{"compound": "Li2HoBiS4", "space_group": "P2/m", "method": "r2SCAN", "remark": "4f levels left out", "energy above hull (E_hull) [meV atom⁻¹]": 5, "D_calc [g cm⁻³]": 5.13, "E_form (SOC) [eV per atom]": -1.446}